Computed values

Formula, Space group, Functional, Remark, Piezoelectric modulus d34 [pC/N], Piezoelectric modulus d36 [pC/N]
AgMgP2O7, No. 5, r2SCAN and HSE06, signs depend on the cell's orientation, 7.9, 1.5